First-principles data

ZnAl2S4 in Fd-3m
functional: r²SCAN
Raman shift Δν̃ of the most intense peak: 132 cm⁻¹
% of total integrated Raman intensity in the dominant peak: 57
Raman scattering efficiency S of the strongest mode: 42 ×10⁻⁹ per cm per sr
combined scattering efficiency of all Raman-active modes: 74 ×10⁻⁹ per cm per sr
directionally averaged high-frequency permittivity: 5.80

ordered Hg₀.₆Zn₀.₄Se₀.₂Te₀.₁S₀.₇ in Pm, No. 6
functional: HSE
calculated energy band gap: 0.16 eV

BaCaAsF in P4/nmm, No. 129
functional: r²SCAN+rVV10
Vzz(Ba): 10.4 ×10²¹ V/m²
asymmetry parameter of the electric field gradient at Ba: 0.00
unsigned quadrupole coupling constant (QCC) of Ba: 59.6 MHz
highest-frequency Ba NQR line: 29.8 MHz
Vzz(Ca): -0.014 ×10²¹ V/m²
asymmetry parameter of the electric field gradient at Ca: 0.00

ZnInGaO4 in R3m, interstitial Mn
functional: r²SCAN with HSE06 band edges
remark: further charges may be stable
unpaired electron count at charge +4: 3
unpaired electron count at charge +3: 4
unpaired electron count at charge +2: 5

zinc oxide (ZnO), La interstitial migration, charge state +3
functional: r²SCAN
remark: In r2SCAN a form with the displaced host atom further from the guest, or the host further rearranged, lies up to 0.5 eV below the lowest compact form; this method missed its lab check
3D migration barrier: 1.25 eV

La₂Cu₂AsO₂S in P4mm, No. 99
functional: r²SCAN
shear modulus G: 43.9 GPa
Young modulus: 112 GPa
Poisson ratio: 0.28
volumetric mass density: 6.41 g/cm^3
bulk modulus (K): 82.6 GPa
universal anisotropy factor AU: 0.25

AgSn₃Se₆ (silver tin selenide) in R3, No. 146
functional: r²SCAN+rVV10
Ag 4d contribution to N(EF) in states per eV per Ag atom: 0.11
Sn 5s contribution to N(EF) in states per eV per Sn atom: 0.42
Sn 5p contribution to N(EF) in states per eV per Sn atom: 0.12
Se 4p contribution to N(EF) in states per eV per Se atom: 0.60

Al2TaC2 in C2/c
functional: GGA-PBEsol
remark: without LO-TO splitting
top zone-centre optical mode: 751 cm⁻¹

NbPtAl2 in P4/mmm, -0.75% uniaxial strain along [001]
functional: HISS
frequency of the lowest Γ-point optical mode (negative values denote imaginary frequencies): 102.1 cm⁻¹

cadmium polonide (CdPo) in F-43m, No. 216
functional: HSE06 + spin-orbit coupling
intrinsic Seebeck coefficient at 300 K with DOS scattering: -91 μV K⁻¹
intrinsic Seebeck coefficient at 600 K with DOS scattering: -82 μV K⁻¹
intrinsic Seebeck coefficient at 900 K with DOS scattering: -75 μV K⁻¹

C18H14Cl4N2O6 in P-1
functional: r²SCAN+rVV10
elastic modulus c24: 9.0 GPa
elastic modulus c25: -8.1 GPa
elastic modulus c26: -13.1 GPa
elastic modulus c34: 8.8 GPa
elastic modulus c35: -10.1 GPa
elastic modulus c36: -12.1 GPa

La₂ScAlS₆ (lanthanum scandium aluminum sulfide) in P2₁/c, No. 14, (10-1) slab, S-terminated, with S and S beneath
functional: r²SCAN
surface energy: 0.72 J m⁻²

ordered BeTe₀.₂₅S₀.₇₅ in Pmn2₁, No. 31
functional: r²SCAN
magnetization M: 0.00 μ_B/atom

RbCrGeSe₃ in P2₁/m, No. 11
functional: r²SCAN+rVV10
local magnetic moment on Cr: 2.92 Bohr magnetons

Y₂ZnSi (yttrium zinc silicide) in P2₁/m, No. 11
functional: r²SCAN
shear modulus G: 49.6 GPa
Young modulus: 122 GPa
Poisson ratio: 0.23
volumetric mass density: 4.92 g/cm^3
bulk modulus (K): 75.9 GPa
universal anisotropy factor AU: 0.44

MgMnSi₂O₆ in C2/c, No. 15, for T = 300 K
functional: r²SCAN+U
lattice thermal conductivity (kL): 4.5 W/mK
isotope-pure lattice thermal conductivity (LTC): 4.5 W/mK
polycrystalline lattice thermal conductivity (100 nm grain size): 3.6 W/mK
lattice contribution to the thermal diffusivity: 1.8 mm²/s
volumetric specific heat at constant volume: 2.42 MJ/(m³ K)
anharmonic phonon linewidth as a percentage of phonon frequency (weighted by heat capacity): 2.4

SrVMoO₆ (strontium vanadium molybdenum oxide) in P1, No. 1
functional: r²SCAN+U
elastic modulus c24: 4.8 GPa
elastic modulus c25: 17.3 GPa
elastic modulus c26: -1.3 GPa
elastic modulus c34: 0.1 GPa
elastic modulus c35: 1.0 GPa
elastic modulus c36: 1.3 GPa

LuOs2Si2 in I4/mmm
functional: r²SCAN
N(EF) with SOC: 0.54 per eV per atom
spin-orbit-corrected cohesive energy E_coh: 6.54 eV per atom

Ca2MnO4 in I41/acd, at 300 K
functional: r²SCAN+U
median mean free path (MFP) of heat-conducting phonons: 7.6 nm
median vg (heat carriers): 3.8 km/s
median lifetime of heat-carrying phonons: 1.9 ps

spinel magnesium gallate
functional: r²SCAN shifted to the HSE06 gap
direct absorption onset at α = 10 μm⁻¹: 6.01 eV
linear absorption coefficient (direct transitions, 589 nm): 0.00 per μm
ideal solar cell efficiency for a 0.5 μm thick absorber with direct absorption only: 0.0 %

intermetallic CaIrIn₂ in Cmcm, No. 63
functional: r²SCAN
N(EF) with SOC: 0.49 per eV per atom

MgCdTe2 in P-4m2
functional: r²SCAN+rVV10
m*_DOS (electrons): 0.16 m₀
NC (300 K): 1.6e+18 cm⁻³
E_CB2 − E_CB1: 0.98 eV
mh*: 0.77 m₀
valence band DOS mass: 1.8 m₀
hole effective density of states (Nv) at 300 K: 6.2e+19 cm⁻³

intermetallic Mg₆RhIr₂ in P-3m1, No. 164
functional: r²SCAN
lightness in the CIE L*a*b* color space: 81
CIELAB a* (+ red, − green): -4
CIE b*: 12
chroma (C*ab): 13

C₄H₃₂Ca₃O₂₆P₂ in P-1, No. 2
functional: r²SCAN+rVV10 shifted to the HSE06 gap
589 nm refractive index along an indicatrix axis inclined at 37° to a: 1.52
n(589 nm) at 30° from c: 1.56
index of refraction at 34° to the b-axis for a wavelength of 589 nm: 1.59